ytterbium silver platinum antimonide (Yb₂AgPtSb₂) [P-4m2, #115] was studied in rMS-RPBEl, where its energy of mixing from YbPtSb and YbAgSb in the F-43m structure equals 6.305 meV/atom.